Task: estimate the PBEsol result for orthorhombic Sc4SbTe3 (Pmm2, #25) (remark: without LO-TO splitting).
Answer: highest-frequency Γ mode without LO–TO splitting 239 1/cm

Task: estimate the EAM (force field) result for monoclinic Cu2AgNi (P2/m, #10) (remark: without LO-TO splitting).
Answer: highest-frequency Γ mode without LO–TO splitting 252 1/cm

Task: estimate the r2SCAN result for half-Heusler BiCuMg (remark: without LO-TO splitting).
Answer: highest-frequency Γ mode without LO–TO splitting 191 1/cm

Task: estimate the r2SCAN result for Zr2NiAs2 (P63/mmc) (remark: without LO-TO splitting).
Answer: highest-frequency Γ mode without LO–TO splitting 325 1/cm

Q: What does r2SCAN+D3(BJ)-ATM give for tetragonal CuRbO (I4/mmm, #139) (remark: without LO-TO splitting)?
A: The highest-frequency Γ mode without LO–TO splitting is 612 1/cm.

Task: estimate the r2SCAN result for rhombohedral RhEuSr3O6 (R-3c, #167) (remark: without LO-TO splitting).
Answer: highest-frequency Γ mode without LO–TO splitting 565 1/cm

Q: What does r2SCAN+rVV10 give for BiInSn2S5 (Cmc21) (remark: has imaginary modes; without LO-TO splitting)?
A: The highest-frequency Γ mode without LO–TO splitting is 346 1/cm.

Q: What does PBEsol give for tetragonal GaNi2Pd (P4/mmm, #123) (+1.6% biaxial strain in the (110) plane) (remark: without LO-TO splitting)?
A: The highest-frequency Γ mode without LO–TO splitting is 253 1/cm.

Task: estimate the PET-MAD-S 1.6+D3(BJ) (machine-learned potential) result for rhombohedral MgSrS2O8 (R-3, #148) (remark: without LO-TO splitting).
Answer: highest-frequency Γ mode without LO–TO splitting 1166 1/cm

Task: estimate the MACE-MPA-0 (machine-learned potential) result for rhombohedral Zn4AgAu3 (R-3m, #166) (remark: without LO-TO splitting).
Answer: highest-frequency Γ mode without LO–TO splitting 144 1/cm

Q: What does SevenNet-0 (machine-learned potential) give for tetragonal ZnLu3N (P4/mmm, #123) (remark: without LO-TO splitting)?
A: The highest-frequency Γ mode without LO–TO splitting is 351 1/cm.

Task: estimate the r2SCAN result for rutile VO2 (at 10 GPa) (remark: without LO-TO splitting).
Answer: highest-frequency Γ mode without LO–TO splitting 704 1/cm
Experimentally, VO2 (low-temperature phase, P21/c) at ambient pressure has a highest zone-centre phonon of 710 cm⁻¹ (infrared-active, E perpendicular to a_m, infrared spectroscopy).